Simulation summary

Calculations on monoclinic Cl₈KLiPu₂ (No. 10) with r2SCAN+U yield a magnetic moment of 0.00 μB per formula unit.

Calculations on rhombohedral CoRh (No. 166) with DFT-r2SCAN (remark: another spin order may be lower) yield a total magnetic moment per formula unit of 2.74 μB.

With r2SCAN+rVV10, we obtain for orthorhombic Se₇Sn₄Sr₃ (No. 44) a magnetic moment of 0.00 μB per formula unit.

Calculations on rhombohedral CCdCr₂ (No. 160) with DFT-PBEsol (remark: another spin order may be lower) yield a net magnetic moment of 0.71 μB per formula unit.